Computed values

crystal  space group  method  remark  result
ZrCuGe  Pnma  r2SCAN  -  unit-cell volume 193.3 Å³; number of formula units Z 4
hexagonal close-packed W  -  r²SCAN+SOC  -  unit-cell volume 32.66 Å³; number of atoms in the cell 2
Lu5BiTe4  Immm  PBEsol  -  unit-cell volume 536.8 Å³; number of formula units Z 2; volume per atom 26.84 Å³
Ti3Zn2O8  P31c  r²SCANh  -  unit-cell volume 282.4 Å³; number of formula units Z 2; volume per atom 10.86 Å³
W3TaS7Te  P3m1  rev-vdW-DF2  -  unit-cell volume 229.5 Å³; number of formula units Z 1
ZrSn3S6Te2  P3m1  r²SCAN+D3(BJ)+SOC  -  unit-cell volume (12 atoms) 300.4 Å³; volume per atom 25.03 Å³
CaSrZrSnO6  F-43m  rVV10  -  unit-cell volume 562.1 Å³; number of formula units Z 4
ScLa2K3Se6  C2/m  r²SCAN+rVV10  -  unit-cell volume (24 atoms) 715.2 Å³
InLaS2  P63/mmc  r²SCAN+rVV10  -  unit-cell volume (Z = 2) 228.3 Å³
Fe4Ca3Si4  I-43m  r2SCAN  -  unit-cell volume (Z = 2) 393.1 Å³
Au  Fm-3m  EAM (force field)  -  unit-cell volume 67.92 Å³; number of atoms in the cell 4
simple cubic Sb  -  PET-OMAD-S (machine-learned potential)  -  unit-cell volume (1 atom) 28.68 Å³
Al2Cu3Ag  P3m1  SCAN  -  unit-cell volume (Z = 1) 81.34 Å³
In2Ag4La  I4/mmm  r2SCAN  -  unit-cell volume 299.0 Å³; number of formula units Z 2
Al2Co6Rh6NbTa  Imm2  MACE-MPA-0 (machine-learned potential)  -  unit-cell volume (32 atoms) 429.0 Å³
InB3N3P  P3m1  PBE+D3(BJ)  -  unit-cell volume (Z = 1) 90.82 Å³
NbTaAsP  Pc  SevenNet-l3i5 (machine-learned potential)  -  unit-cell volume 134.9 Å³; number of formula units Z 2
cubic Na3SbSe4  I-43m  PBEsol  -  unit-cell volume 406.3 Å³; number of atoms in the cell 16; volume per atom 25.40 Å³
BaCa5  Cm  r2SCAN  -  unit-cell volume 560.5 Å³; number of atoms in the cell 12
Y6VO12  R-3  r2SCAN  -  unit-cell volume (hexagonal axes) 748.4 Å³; number of formula units Z 3
CaRuO3  Pnma  r2SCAN  -  unit-cell volume 226.7 Å³; number of formula units Z 4; volume per atom 11.33 Å³
WNb  Cmmm  PET-MAD-S 1.6 (machine-learned potential)  -  unit-cell volume 67.69 Å³; number of atoms in the cell 4; volume per atom 16.92 Å³
PdBa2O3  Immm  r2SCAN  -  unit-cell volume 210.0 Å³; number of atoms in the cell 12
NbWSe3Te  P3m1  rev-vdW-DF2  -  unit-cell volume (Z = 1) 134.0 Å³; volume per atom 22.34 Å³
MgCd2Co3O6  P3m1  MACE-MPA-0 (machine-learned potential)  -  unit-cell volume (Z = 1) 164.0 Å³; volume per atom 13.67 Å³
LaSrSe2  R-3m  r²SCAN+rVV10  -  unit-cell volume (hexagonal axes, 12 atoms) 347.9 Å³
AlSbOF4  Cc  r2SCAN  -  unit-cell volume (Z = 4) 403.2 Å³
GaAlNSb  Pmc21  MACE-MPA-0 (machine-learned potential)  doubtful: it relaxed to a cell whose proportions differ from the given one's by over 8%  unit-cell volume 149.1 Å³; number of atoms in the cell 8; volume per atom 18.64 Å³
RbSn  P-43m  r2SCAN  -  unit-cell volume (Z = 4) 374.3 Å³
GaCu2Ti  P4/mmm  rev-vdW-DF2  -  unit-cell volume (Z = 1) 55.76 Å³
Tl3Ca  Pm-3m  CHGNet 0.3.0 (machine-learned potential)  -  unit-cell volume (Z = 1) 116.3 Å³
CuCo2Nb  P4/mmm  MACE-MPA-0 (machine-learned potential)  -  unit-cell volume 51.94 Å³; number of atoms in the cell 4